PET-OMat-S (machine-learned potential) predicts that WHfO4 (space group Cmmm) (remark: doubtful: it relaxed to a cell whose proportions differ from the given one's by over 8%) has a cell volume V of 150.8 Å³ and a number of formula units Z of 2.
DFT-PBE gives rhombohedral Ho$_{2}$Cr$_{15}$Ga$_{2}$B$_{3}$ (space group R-3m) a cell volume V (hexagonal axes, 66 atoms) of 850.7 Å³.